Calculated properties

Calculations on rhombohedral Ti2Nb5 (#166) with DFT (PBEsol) (remark: without LO-TO splitting) yield an ω_max(Γ) of 226 cm⁻¹.

With r2SCAN+rVV10, we obtain for Cu3Au(111)/MoO2(−101) a separation work of 0.91 J/m², a W_adh (upper limit 2 × metal surface energy) of 0.91 J/m², an equilibrium wetting angle θ_eq of 116 ° and an interfacial spacing d of 1.44 Å.

Calculations on Sr2Mn(BO3)2 (R-3m) with hybrid DFT (HSE06) yield a theoretical minimum direct band gap of 4.32 eV.

With r2SCAN+rVV10, we obtain for SrOsSi (P4/nmm) a shear modulus of elasticity of 31 GPa and a modulus of elasticity of 71 GPa.

With r2SCAN+rVV10, we obtain for rhombohedral CdIn4Sb4S (#160) a magnetization M of 0.00 μB per atom.

With r2SCAN+U+rVV10, we obtain for orthorhombic KMnIn2Cl5 (#36) a Bader volume averaged over K sites of 20.4 Å^3, a Bader volume averaged over Mn sites of 12.9 Å^3, a Bader volume averaged over In sites of 29.9 Å^3 and a Bader volume averaged over Cl sites of 31.4 Å^3.

Calculations on Mn2Fe4SnSi (P4/mmm) (1 + 1 superlattice) with DFT (r2SCAN) yield a density of states within about 0.4 eV of the Fermi energy of 0.899 states/eV per atom and a maximum spin magnetic moment on a single atom of 2.830 μ_B.

Calculations on CsTlGeCl5Br (Imm2) with r2SCANh yield a theoretical minimum direct band gap of 2.853 eV.

With DFT (r2SCAN), we obtain for rhombohedral Ca2IrGa3 (#166) an unscreened Drude ħω_p of 5.13 eV, a lowest volume plasmon energy E_p of 14.08 eV, a plasmonic FOM (−Re ε/Im ε) at 633 nm of 0.57, a solar absorptance α_s (opaque) of 36 %, a visible transmittance T_vis at a film thickness of 10 nm of 35 % and a hyperbolic window width of 0.00 eV.

With DFT (r2SCAN), we obtain for orthorhombic Y3Rh4Si4 (#71) an unscreened Drude ħω_p of 3.29 eV, a lowest principal unscreened plasma frequency of 2.39 eV, a lowest volume plasmon energy E_p of 17.16 eV, a plasmonic FOM (−Re ε/Im ε) at 633 nm of 0.41, a solar absorptance α_s (opaque) of 41 % and a visible transmittance T_vis at a film thickness of 10 nm of 36 %.

Calculations on orthorhombic LiMnP3O9 (#19) with r2SCAN+U and HSE06 yield a peak electromechanical coupling k² of the shear thickness mode of 0.4 %, a maximum effective transverse piezoelectric stress constant of a clamped thin film of 0.11 C m⁻² and a maximum energy harvesting figure of merit of 0.24 GPa.

With DFT (r2SCAN), we obtain for a PtSn4 contact to AlGaAs2(001) a γ_int of 0.68 J/m².